Calculated properties

Ba3Nb9O14Br (P4mm); r2SCAN; total magnetic moment 0.00 μB per formula unit
AlSbSeZn (R3m); HSE06+D3; total magnetic moment 0.00 μB per formula unit
Ba7Ca16BeBr48 (Cm); r2SCAN0; total magnetic moment 0.00 μB per formula unit
Mg2P2O6·10H2O (Cm); r2SCAN+rVV10; total magnetic moment 0.00 μB per formula unit
Cu2F6Ga (Pnnm); r2SCAN+U; total magnetic moment 1.00 μB per formula unit
Ca5I2Se4 (R3m); r2SCAN+rVV10; total magnetic moment 0.00 μB per formula unit
AcB2Ru2 (Fddd); PBE; total magnetic moment 0.00 μB per formula unit
CuZn3AlTe5 (C2221); r2SCAN; total magnetic moment 0.00 μB per formula unit
AgMgPS4 (I-4); r2SCAN+rVV10; total magnetic moment 0.00 μB per formula unit
CdFeInO4 (Imma); r2SCAN+U; total magnetic moment 0.00 μB per formula unit
CaSm2FeS5 (I4/mcm); r2SCAN (remark: 4f moments left out; the magnetic order is undecided); total magnetic moment 4.00 μB per formula unit
CoPt4Cu5 (P-1); PBEsol; total magnetic moment 2.64 μB per formula unit
TiCo2Al (P4/mmm); PBE (remark: another spin order may be lower); total magnetic moment 0.88 μB per formula unit
Na4O4Sn (P-1); r2SCAN; total magnetic moment 0.00 μB per formula unit
chalcopyrite-type AgFeS2; r2SCAN; total magnetic moment 0.00 μB per formula unit
CdSbTe3Tl (R3m); r2SCAN+rVV10; total magnetic moment 0.00 μB per formula unit
Re2OCl8 (C2/m); r2SCAN+rVV10; total magnetic moment 0.00 μB per formula unit
Li2N4W2Zn (P3m1); r2SCAN; total magnetic moment 0.00 μB per formula unit
UHf3C4 (I-43m); r2SCAN (remark: the magnetic order is undecided); total magnetic moment 0.00 μB per formula unit
MoN2Nb (Pmmn); r2SCAN; total magnetic moment 0.00 μB per formula unit
(N2H4)(As4S4) (C2); r2SCAN+D4; total magnetic moment 0.00 μB per formula unit
Ba4Co2In2O9 (Fmmm); PBE+U; total magnetic moment 0.00 μB per formula unit
AsCuK2 (Cmcm); r2SCAN; total magnetic moment 0.00 μB per formula unit
Zn8Be23GeTe32 (P-42m); r2SCANh; total magnetic moment 0.00 μB per formula unit